Calculated properties

We ran r²SCAN on CuScY (Pnma) and found that its width of the hyperbolic frequency range is 0.00 eV and its mean imaginary dielectric constant ε₂ due to interband transitions at wavelengths of 800 to 2500 nm is 32.

When NiPdZn2 (P4/mmm) is calculated with r²SCAN, the width of the hyperbolic frequency range is 0.00 eV and the mean imaginary dielectric constant ε₂ due to interband transitions at wavelengths of 800 to 2500 nm is 20.

We ran r²SCAN on Au4BiGeLa2 (P-3m1) and found that its width of the hyperbolic frequency range is 0.00 eV and its mean imaginary dielectric constant ε₂ due to interband transitions at wavelengths of 800 to 2500 nm is 33.

We ran r2SCAN+rVV10 on BaLiTe2 (P4/nmm) and found that its width of the hyperbolic frequency range is 1.68 eV and its mean imaginary dielectric constant ε₂ due to interband transitions at wavelengths of 800 to 2500 nm is 0.24.

When Au2La2Ni (C2/m) is calculated with r²SCAN, the width of the hyperbolic frequency range is 0.00 eV and the mean imaginary dielectric constant ε₂ due to interband transitions at wavelengths of 800 to 2500 nm is 40.

When BaCa3Pd (I4mm) is calculated with r2SCAN+rVV10, the width of the hyperbolic frequency range is 0.00 eV and the mean imaginary dielectric constant ε₂ due to interband transitions at wavelengths of 800 to 2500 nm is 32.

We ran r²SCAN on Sc2Zn (Cmcm) and found that its width of the hyperbolic frequency range is 0.00 eV and its mean imaginary dielectric constant ε₂ due to interband transitions at wavelengths of 800 to 2500 nm is 30.

When CaScAu4Al2 (R-3m) is calculated with r²SCAN, the width of the hyperbolic frequency range is 0.00 eV and the mean imaginary dielectric constant ε₂ due to interband transitions at wavelengths of 800 to 2500 nm is 35.

When Ca2Cu4Mg3 (C2/m) is calculated with r²SCAN, the width of the hyperbolic frequency range is 0.00 eV and the mean imaginary dielectric constant ε₂ due to interband transitions at wavelengths of 800 to 2500 nm is 44.

We ran r²SCAN on CuGa2PtY (P4/nmm) and found that its width of the hyperbolic frequency range is 0.00 eV and its mean imaginary dielectric constant ε₂ due to interband transitions at wavelengths of 800 to 2500 nm is 35.

When YAu2GaAl (P4/nmm) is calculated with r²SCAN, the width of the hyperbolic frequency range is 0.00 eV and the mean imaginary dielectric constant ε₂ due to interband transitions at wavelengths of 800 to 2500 nm is 30.

We ran r²SCAN on La2YPdPt2Sn3 (Amm2) and found that its width of the hyperbolic frequency range is 0.00 eV and its mean imaginary dielectric constant ε₂ due to interband transitions at wavelengths of 800 to 2500 nm is 29.

When Ba2Cu3 (R-3m) is calculated with r²SCAN, the width of the hyperbolic frequency range is 0.00 eV and the mean imaginary dielectric constant ε₂ due to interband transitions at wavelengths of 800 to 2500 nm is 28.

We ran r²SCAN on Fe4Rh3 (I4/mmm) and found that its width of the hyperbolic frequency range is 0.00 eV and its mean imaginary dielectric constant ε₂ due to interband transitions at wavelengths of 800 to 2500 nm is 40.

When CaLaNi4Si2 (P-6m2) is calculated with r²SCAN, the width of the hyperbolic frequency range is 0.21 eV and the mean imaginary dielectric constant ε₂ due to interband transitions at wavelengths of 800 to 2500 nm is 22.